DFT results

When WOI2 in P42/mmc is calculated with r2SCAN+rVV10, the unit cell volume (Z = 2) is 208.1 Å³ and the volume per atom is 26.01 Å³.
When Na2MnZr2Te6 in C2/m is calculated with r2SCAN+rVV10, the volume of the conventional unit cell (22 atoms) is 663.1 Å³ and the volume per atom is 30.14 Å³.
When Hf3ZrNb2C3N3 in Pm is calculated with PBE, the unit cell volume (Z = 1) is 142.3 Å³.
When Rb3NiH6 in Fm-3m is calculated with r2SCAN, the cell volume V (Z = 4) is 643.0 Å³.
When Zr4AlN3 in P63/mmc is calculated with PW91, the volume of the unit cell is 230.0 Å³, the number of formula units Z is 2 and the volume per atom is 14.38 Å³.
We ran r2SCAN on Ti2InN in P63/mmc and found that its unit cell volume is 114.4 Å³ and its number of atoms in the cell is 8.
When HfSe2S in P-1 is calculated with rev-vdW-DF2, the cell volume (Z = 2) is 177.3 Å³.
We ran PBEsol on BaAl2O(BO3)2 in R32 and found that its volume of the unit cell (hexagonal axes, Z = 3) is 533.9 Å³ and its volume per atom is 14.83 Å³.
When AuInS2 in P42/m is calculated with r2SCAN, the volume of the conventional unit cell is 238.8 Å³ and the number of formula units Z is 2.
When NaSbO2(OH)2 in C2/c is calculated with r2SCAN+rVV10, the unit-cell volume is 344.3 Å³ and the number of formula units Z is 4.
We ran PBE on WAl3 in I4/mmm and found that its volume of the conventional unit cell is 121.6 Å³ and its number of formula units Z is 2.
When Ta5Mo in P4/mmm is calculated with r2SCAN, the conventional cell volume is 105.4 Å³ and the number of formula units Z is 1.